Computed values

AgTiF6 (space group P-1, #2), start: r²SCAN
functional: DFT (r2SCAN)
band gap of the r2SCAN run from which G0W0 starts: 1.07 eV